DFT results

iron gallium carbide Fe<sub>6</sub>Ga<sub>2</sub>C (P4/mmm) / DFT (r2SCAN) / maximum magnetic moment on an individual atom 2.75 μB / volume magnetization μ<sub>0M</sub> 0.61 T / magnitude of the spin polarisation P at the Fermi energy 8 % / ferromagnetic stabilization energy relative to the lowest competing magnetic order -26 meV per magnetic atom
CmPS<sub>3</sub> (P2<sub>1</sub>/m) / r²SCAN+rVV10 (remark: the magnetic order is undecided) / maximum magnetic moment on an individual atom 6.76 μB / volume magnetization μ<sub>0M</sub> 0.80 T / ferromagnetic stabilization energy relative to the lowest competing magnetic order 0.0 meV per magnetic atom
WMoO4 (Cmmm) / r²SCAN+U / maximum magnetic moment on an individual atom 1.74 μB / volume magnetization μ<sub>0M</sub> 0.66 T / ferromagnetic stabilization energy relative to the lowest competing magnetic order 18 meV per magnetic atom
manganese cobalt silicide MnCo<sub>3</sub>Si<sub>4</sub> (R3) / DFT (r2SCAN) / maximum magnetic moment on an individual atom 0.60 μB / volume magnetization μ<sub>0M</sub> 0.27 T / magnitude of the spin polarisation P at the Fermi energy 40 % / ferromagnetic stabilization energy relative to the lowest competing magnetic order 27 meV per magnetic atom
HfV2O5 (Cmcm) / r²SCAN+U+rVV10 / maximum magnetic moment on an individual atom 1.49 μB / volume magnetization μ<sub>0M</sub> 0.00 T / ferromagnetic stabilization energy relative to the lowest competing magnetic order -12 meV per magnetic atom
Ni2ZrO5 (Pnnm) / r²SCAN+U / maximum magnetic moment on an individual atom 1.61 μB / volume magnetization μ<sub>0M</sub> 0.00 T / ferromagnetic stabilization energy relative to the lowest competing magnetic order -6 meV per magnetic atom
intermetallic NbFe<sub>2</sub> (I4/mmm) / r²SCAN+rVV10 / maximum magnetic moment on an individual atom 2.44 μB / volume magnetization μ<sub>0M</sub> 1.06 T / magnitude of the spin polarisation P at the Fermi energy 1 % / ferromagnetic stabilization energy relative to the lowest competing magnetic order 39.1 meV per magnetic atom
manganese titanium germanide Mn<sub>2</sub>TiGe (Fm-3m) / DFT (r2SCAN) / maximum magnetic moment on an individual atom 3.16 μB / volume magnetization μ<sub>0M</sub> 1.00 T / magnitude of the spin polarisation P at the Fermi energy 15 %
intermetallic Fe<sub>2</sub>NiCu (P4/mmm) / DFT (r2SCAN) / maximum magnetic moment on an individual atom 2.94 μB / volume magnetization μ<sub>0M</sub> 1.66 T / magnitude of the spin polarisation P at the Fermi energy 58 % / ferromagnetic stabilization energy relative to the lowest competing magnetic order 105 meV per magnetic atom
Co5Au2Al6 (I4/mmm) / DFT (r2SCAN) / maximum magnetic moment on an individual atom 0.86 μB / volume magnetization μ<sub>0M</sub> 0.08 T / magnitude of the spin polarisation P at the Fermi energy 8 %
chromium germanide Cr<sub>2</sub>Ge (Pmmn) / DFT (r2SCAN) / maximum magnetic moment on an individual atom 3.12 μB / volume magnetization μ<sub>0M</sub> 0.00 T / magnitude of the spin polarisation P at the Fermi energy 0.00 % / ferromagnetic stabilization energy relative to the lowest competing magnetic order -326.8 meV per magnetic atom
titanium manganese gold phosphide TiMnAuP (P2<sub>1</sub>/m) / r²SCAN+rVV10 (remark: the magnetic order is undecided) / maximum magnetic moment on an individual atom 4.18 μB / volume magnetization μ<sub>0M</sub> 0.45 T / magnitude of the spin polarisation P at the Fermi energy 29 % / ferromagnetic stabilization energy relative to the lowest competing magnetic order 0.0 meV per magnetic atom
B1 TiO / DFT (r2SCAN) / maximum magnetic moment on an individual atom 0.83 μB / volume magnetization μ<sub>0M</sub> 0.00 T / magnitude of the spin polarisation P at the Fermi energy 0.00 % / ferromagnetic stabilization energy relative to the lowest competing magnetic order -39.4 meV per magnetic atom
intermetallic Nd<sub>3</sub>Mg<sub>3</sub>AgCd<sub>2</sub> (P-62m) / DFT (r2SCAN) (remark: 4f moments left out; the magnetic order is undecided) / maximum magnetic moment on an individual atom 0.14 μB / volume magnetization μ<sub>0M</sub> 0.08 T / magnitude of the spin polarisation P at the Fermi energy 29 %
intermetallic Fe<sub>3</sub>In<sub>3</sub>Sn<sub>4</sub> (Im-3m) / DFT (r2SCAN) / maximum magnetic moment on an individual atom 2.49 μB / volume magnetization μ<sub>0M</sub> 0.00 T / magnitude of the spin polarisation P at the Fermi energy 0.00 % / ferromagnetic stabilization energy relative to the lowest competing magnetic order -133 meV per magnetic atom
cobalt zirconium oxide Co<sub>3</sub>ZrO<sub>5</sub> (Pc) / r²SCAN+U / maximum magnetic moment on an individual atom 2.46 μB / ferromagnetic stabilization energy relative to the lowest competing magnetic order -55 meV per magnetic atom
intermetallic Rh<sub>2</sub>Pt<sub>7</sub> (P-31m) / r²SCAN+rVV10 / maximum magnetic moment on an individual atom 1.01 μB / volume magnetization μ<sub>0M</sub> 0.41 T / magnitude of the spin polarisation P at the Fermi energy 2 % / ferromagnetic stabilization energy relative to the lowest competing magnetic order 11 meV per magnetic atom
KNaFeAlO<sub>4</sub> (P4<sub>1</sub>) / r²SCAN+U / maximum magnetic moment on an individual atom 3.73 μB / volume magnetization μ<sub>0M</sub> 0.00 T / ferromagnetic stabilization energy relative to the lowest competing magnetic order -157.2 meV per magnetic atom